Simulation summary

At the MACE-MPA-0 (machine-learned potential) level, Ga3Te2 [C2/m] shows a cell volume V (10 atoms) of 255.8 Å³.